CuAgIrPt [P3m1, trigonal] by PBE => volume of the conventional unit cell 60.06 Å³, number of formula units Z 1
Co₂Fe₂Ge [R3̄m, rhombohedral] by r2SCAN => volume of the conventional unit cell (hexagonal axes, Z = 6) 345.0 Å³
VCaLi₃N₃ [C2/m, monoclinic] by r2SCAN+rVV10 => cell volume 342.4 Å³, number of atoms in the cell 32
NaRbBr₂ [P4/nmm, tetragonal] by BEEF-vdW => unit cell volume (8 atoms) 308.9 Å³, volume per atom 38.62 Å³
β-Sb₂Te₃ by PBE+D3(BJ) => unit cell volume 616.8 Å³, number of atoms in the cell 20, volume per atom 30.84 Å³
CuAg₃Cl₈ [C2/m, monoclinic] by r2SCAN+rVV10 => unit cell volume 559.9 Å³, number of formula units Z 2
Al₂In₃Y₃N₈ [Cm, monoclinic] by LDA => conventional cell volume (32 atoms) 381.7 Å³, volume per atom 11.93 Å³
ReNbS₃Se [P3m1, trigonal] by r2SCAN+D3(BJ) => volume of the unit cell (Z = 1) 113.8 Å³
Na4Y3BiO8 [R-3m] by r2SCAN => volume of the conventional unit cell (hexagonal axes) 675.8 Å³, number of atoms in the cell 48, volume per atom 14.08 Å³
Cs4ZnP2 [R-3m] by r2SCAN+rVV10 => unit-cell volume (hexagonal axes) 877.0 Å³, number of formula units Z 3
LaCuOTe [P4/nmm] by revTPSS => unit-cell volume 158.7 Å³, number of formula units Z 2
Al₂AgCuS₃Te [P1, triclinic] by PBEsol => volume of the conventional unit cell 170.3 Å³, number of formula units Z 1
Ag2HgCl2Br2 [C2] by r2SCAN => cell volume V 417.6 Å³, number of atoms in the cell 14
2H-WS₂ by r2SCAN+rVV10 => cell volume 110.0 Å³, number of formula units Z 2
Bi₈AgCu₃Pt₄ [P3̄m1, trigonal] by PBEsol => volume of the conventional unit cell 357.5 Å³, number of atoms in the cell 16, volume per atom 22.34 Å³
Au₄CuPd [C2/m, monoclinic] by r2SCAN => unit cell volume 195.6 Å³, number of atoms in the cell 12
Cd₂AsBr [P3m1, trigonal] by PET-MAD-S 1.6 (machine-learned potential) => conventional cell volume 124.9 Å³, number of atoms in the cell 4
TaLaN₂Te [P4mm, tetragonal] by SCAN+rVV10 => cell volume (Z = 1) 102.7 Å³
ScInO₃ [C2/m, monoclinic] by PBEsol => volume of the conventional unit cell 252.0 Å³, number of formula units Z 4, volume per atom 12.60 Å³
IrFeSeCl₅ [P1̄, triclinic] by r2SCAN+U+rVV10 => unit cell volume (Z = 2) 380.0 Å³
NaSbTe₂ [R3̄m, rhombohedral] by PET-OMat-S+D3(BJ) (machine-learned potential) => unit cell volume (hexagonal axes, 12 atoms) 363.4 Å³, volume per atom 30.28 Å³
AlCsTe₂ [I4/mcm, tetragonal] by PET-MAD-S 1.6 (machine-learned potential) => unit-cell volume (16 atoms) 601.9 Å³
Cd₃MgS₃Te [Pmn2₁, orthorhombic] by MACE-MPA-0 (machine-learned potential) => volume of the conventional unit cell 445.6 Å³, number of formula units Z 2
Mg₂Sb₂O₇ [C2/m, monoclinic] by PBEsol => unit-cell volume 302.7 Å³, number of formula units Z 2, volume per atom 13.76 Å³
In₄Au₂Eu₅ [Pbam, orthorhombic] by PBE+U => conventional cell volume (Z = 2) 660.7 Å³
Au₇PdRh [Imm2, orthorhombic] by r2SCAN => cell volume V (18 atoms) 302.6 Å³
Al₃AuPtNiZr₃ [P6̄, hexagonal] by r2SCAN => conventional cell volume 156.5 Å³, number of atoms in the cell 9
GdInAl2 [P4/mmm] by PBEsol => cell volume 82.66 Å³, number of atoms in the cell 4
BiAlMg₂O₆ [R3, rhombohedral] by r2SCAN => unit-cell volume (hexagonal axes) 317.3 Å³, number of atoms in the cell 30
TlBi [P4/mmm] by r2SCAN-L => unit cell volume 65.11 Å³, number of formula units Z 1
Cs5RbIn2Bi2As2 [C2] by r2SCAN+rVV10 => volume of the unit cell 1036 Å³, number of formula units Z 2, volume per atom 43.15 Å³
NiAs-type FeSb [P6₃/mmc, hexagonal] by r2SCAN => unit cell volume 74.20 Å³, number of formula units Z 2